Computed values

compound; symmetry; case; functional; result
V7Pt; I4/mmm, #139; -; r2SCAN; "elastic stiffness C11 309 GPa; elastic stiffness C12 192 GPa; elastic stiffness C13 149 GPa; elastic stiffness C33 359 GPa; elastic stiffness C44 68.2 GPa; elastic stiffness C66 112 GPa"
Tl4ThTe4; C2/m, #12; -; r2SCAN+rVV10; "vibrational contribution to the free energy at 50 K 9 meV atom⁻¹; vibrational contribution to the free energy at 100 K -3 meV atom⁻¹; vibrational contribution to the free energy at 200 K -44 meV atom⁻¹; vibrational contribution to the free energy at 298 K -97 meV atom⁻¹; vibrational contribution to the free energy at 600 K -305 meV atom⁻¹; vibrational contribution to the free energy at 1000 K -641 meV atom⁻¹"
Nb4Mn; I4/m, #87; +1% equibiaxial strain in (001); PET-MAD-S 1.6 (machine-learned potential); lowest zone-center optical phonon frequency (negative if imaginary) 136.6 cm^-1
Chevrel phase CaMo6Se8; -; -; r2SCAN; calculated E_gap 0.0 eV
NaInSnF6; P312; +0.5% biaxial strain in the (0001) plane; PBEsol; lowest zone-center optical phonon frequency (negative if imaginary) 51.12 cm^-1
LiFeSiO4; Pc, #7; -; HSE06; calculated direct band gap 4.50 eV
Gd3YV4O16; C222, #21; -; r2SCAN; atomic volume 14 Å^3/atom
Sr2Rh3CuBi4; P-4m2, #115; -; r2SCAN+rVV10; "average Bader charge of Sr 1.41 e; average Bader charge of Rh -0.80 e; average Bader charge of Cu -0.13 e; average Bader charge of Bi -0.08 e"